Calculated properties

Within DD-RSH-CAM, a H interstitial defect in PtSnSe [Pca21, orthorhombic] is found to have a transition level above valence band (+1/0) of 0.46 eV and a transition level below conduction band (+1/0) of 0.00 eV.